LaMg6Ag4 (P-6m2)
functional: DFT-r2SCAN
minimum magnesium–silver bond distance d$_{min}$: 2.74 Å
minimum lanthanum–magnesium bond distance d$_{min}$: 3.53 Å

monoclinic Cd$_2$ISb$_3$ (C2/c, #15)
functional: r²SCAN+rVV10
minimum cadmium–antimony bond distance d$_{min}$: 2.80 Å
minimum cadmium–iodine bond distance d$_{min}$: 2.97 Å

Sr3Ni4P4 (Immm)
functional: DFT-r2SCAN
minimum nickel–phosphorus bond distance d$_{min}$: 2.25 Å
minimum strontium–phosphorus bond distance d$_{min}$: 3.04 Å
minimum strontium–nickel bond distance d$_{min}$: 3.05 Å

Cs2BaPbSb2 (Pmc21)
functional: r²SCAN+rVV10
minimum lead–antimony bond distance d$_{min}$: 2.96 Å
minimum barium–antimony bond distance d$_{min}$: 3.42 Å
minimum cesium–lead bond distance d$_{min}$: 3.79 Å
minimum cesium–antimony bond distance d$_{min}$: 3.81 Å

rhombohedral AgAlBa$_2$Mg$_6$ (R$\bar{3}$m, #166)
functional: DFT-r2SCAN
minimum magnesium–silver bond distance d$_{min}$: 2.64 Å
minimum magnesium–aluminum bond distance d$_{min}$: 2.84 Å
minimum barium–magnesium bond distance d$_{min}$: 3.85 Å

AgHf2(PO4)3 (R-3c)
functional: DFT-r2SCAN
minimum phosphorus–oxygen bond distance d$_{min}$: 1.53 Å
minimum hafnium–oxygen bond distance d$_{min}$: 2.04 Å
minimum silver–oxygen bond distance d$_{min}$: 2.57 Å

hexagonal GaMo$_3$Te$_3$ (P6$_3$/m, #176)
functional: r²SCAN+rVV10
minimum Mo–Mo interatomic distance: 2.63 Å
minimum molybdenum–tellurium bond distance d$_{min}$: 2.82 Å
minimum gallium–tellurium bond distance d$_{min}$: 3.36 Å

C17H16O4S2 (C2/c)
functional: r²SCAN+rVV10
minimum carbon–hydrogen bond distance d$_{min}$: 1.08 Å
minimum C–C interatomic distance: 1.34 Å
minimum oxygen–sulfur bond distance d$_{min}$: 1.44 Å